- SrAg2HfF8 (Pmmm, #47): r2SCAN shifted to the HSE06 gap refractive index at 589 nm (along a) 1.59, refractive index at 589 nm (along b) 1.60, refractive index at 589 nm (along c) 1.60
- In2BiSbS6 (Pmn21): r2SCAN meta-GGA volume 24.6 Å³ per atom
- MnCo5 (P4/mmm, #123): PBEsol+SOC (remark: doubtful) magnetic moment 1.01 μB per atom
- TaV2In (P42/mmc, #131): r2SCAN meta-GGA magnetic moment 0.00 μB per atom
- TiAgZnAl (Pmmm, #47): DFT (PBEsol) bulk modulus 118 GPa
- amorphous Al58Zr35Hf7 oxide: r2SCAN+rVV10 (remark: a learned potential made the glass) density 4.73 g/cm³
- LiAcMgPt2 (I-4m2, #119): r2SCAN meta-GGA highest NQR line (Mg) 0.325 MHz
- Cs2PtBrCl5 (I4mm, #107): HSE06 hybrid DFT theoretical band gap 2.90 eV
- CuGe2Bi3 (Cc, #9), 1 GPa: DFT (PBEsol) volume 29.7 Å³ per atom
- ruthenium monocarbide (RuC) (F-43m, #216): HSE06 hybrid DFT theoretical least direct gap 1.75 eV
- InAs/Al0.25Ga0.75As0.375Sb0.625 heterojunction, strained to AlAs0.25Sb0.75 (001): HSE06+SOC electron barrier from the first layer into the second 0.766 eV, hole barrier from the first layer into the second -0.321 eV, theoretical first layer's gap 0.307 eV, theoretical second layer's gap 0.752 eV
- BeRh2O4 (Pnma, #62), (201) surface: r2SCAN meta-GGA (remark: may be polar) surface energy 2.13 J/m²
- Y2Ir2In (Immm, #71): r2SCAN meta-GGA theoretical band gap 0.00 eV
- BaSnO3/PbHfO3 heterojunction, strained to BaHf0.5Ti0.5O3 (001): a dielectric-dependent hybrid+SOC hole barrier from the first layer into the second -1.24 eV, theoretical first layer's gap 3.26 eV, theoretical second layer's gap 3.58 eV
- aluminium orthophosphate (AlPO4) (I-4, #82): r2SCAN meta-GGA isochoric specific heat at 298 K 0.737 J/(g K)
- film of monoclinic Al2Ge2O7(11-1) on tetragonal Zr3GeO8(103): r2SCAN+rVV10 with HSE06 band edges valence offset (film less substrate) -0.336 eV, conduction offset (film less substrate) -0.394 eV